First-principles data

At the OFR2 level, tetragonal iron monoboride (space group I4₁/amd, no. 141) shows a magnetic moment per formula unit of 1.57 μB.
According to r²SCAN, AgMnCrF6 (space group P321) (remark: another spin order may be lower) has a total magnetic moment of 8.00 μB per formula unit.
According to r²SCAN, rhombohedral ScB₃O₆ (space group R3, no. 146) has a net moment per formula unit of 0.00 μB.
At the r²SCAN level, cubic MnRuBe₄ intermetallic (space group F4̄3m, no. 216) shows a total spin moment per formula unit of 3.05 μB.
According to r²SCAN, orthorhombic CaZnSnS₄ (calcium zinc tin sulfide) (space group Fdd2, no. 43) has a total magnetic moment per formula unit of 0.00 μB.
According to r2SCAN+rVV10, monoclinic CuTaF₈ (copper tantalum fluoride) (space group P2₁/m, no. 11) has a magnetic moment of 0.00 μB/formula unit.
According to r2SCAN+rVV10, rhombohedral BaSrTe₂ (barium strontium telluride) (space group R3̄m, no. 166) has a magnetic moment of 0.00 μB/formula unit.
At the r²SCAN level, monoclinic AmSeS (space group P2₁/c, no. 14) shows a total spin moment of 6.19 μB per formula unit.
According to r2SCAN+rVV10, Cs2PtAs2 (space group Cmcm) has a total spin moment of 0.00 μB/formula unit.
According to r²SCAN, cubic AuBiSb (gold bismuth antimonide) (space group P2₁3, no. 198) has a magnetic moment per formula unit of 0.00 μB.
At the r²SCAN level, rhombohedral SrPuO₄ (strontium plutonium oxide) (space group R3̄m, no. 166) (remark: another spin order may be lower) shows a magnetic moment per formula unit of 2.00 μB.
At the r²SCAN level, monoclinic Ca₅Mn₄O₉ (calcium manganese oxide) (space group Cm, no. 8) shows a magnetic moment of 0.00 μB/formula unit.
According to r²SCAN, La4Pt3Ge4 (space group Cm) has a net magnetic moment of 0.00 μB per formula unit.
According to r²SCAN, tetragonal Na₁₁Li₂Bi intermetallic (space group P4/mmm, no. 123) has a magnetic moment of 0.00 μB per formula unit.
According to HSE06, rhombohedral manganese disulfide (space group R3̄m, no. 166) (remark: other calculations of this phase find no net moment) has a total magnetic moment per formula unit of 3.0 μB.
At the r2SCAN+U level, rhombohedral GaCrB₂O₆ (space group R3̄, no. 148) shows a net moment of 3.0 μB/formula unit.